First-principles data

With r²SCAN, we obtain for Na2Sr4(O2)5 [P21/c, #14] an E_ST(h⁺) of 1.31 eV and an energy of the self-trapped hole level above the valence band maximum of 2.83 eV.